Calculated properties

Co2Ni2Si3Ge5 (space group Cm), neutral Ge vacancy (next to 2 Co, 2 Ge, 2 Ni and 5 Si), 36-atom cell by hybrid DFT (HSE06) → average DOS within approximately ±0.4 eV of the Fermi level 0.230 states/eV per atom
AgMnAs2O7 (space group C2) by GW (G0W0 from r²SCAN) → QP weight at the VBM 0.67, CBM quasiparticle weight Z 0.66
BiSiTe3 (space group R-3) by r²SCAN+rVV10 → average net Bader charge per Bi atom 0.80 e, average net Bader charge per Si atom 0.71 e, average net Bader charge per Te atom -0.50 e
indium(I) selenide (space group I4_1/amd) by hybrid DFT (HSE06) → theoretical electronic band gap 0.00 eV
Zn2ZrGe2 (space group Cmcm) by DFT (PBEsol) → mean atomic volume 16.2 Å3/atom
beta-NaVO3 (space group Pnma), electrons by r²SCAN + SOC (remark: The electrons are so heavy that they may hop rather than move in bands, which the calculation assumes) → maximum S²σ/τ at 300 K 19 ×10¹⁰ W/(m K² s), maximum S²σ/τ at 600 K 30 ×10¹⁰ W/(m K² s), maximum S²σ/τ at 900 K 33 ×10¹⁰ W/(m K² s)
GaHf3N2(10-10) (space group P6_3/mmc) by DFT (r2SCAN) (remark: on (10−10), with the saddle 0.63 eV below the gas) → dissociative adsorption barrier of gas-phase H2O (r2SCAN) 0.00 eV
α-PdSn2 by DFT (r2SCAN) → Pd 4d partial density of states at the Fermi level per eV per Pd atom 0.19, Sn 5s partial density of states at the Fermi level per eV per Sn atom 0.11, Sn 5p partial density of states at the Fermi level per eV per Sn atom 0.28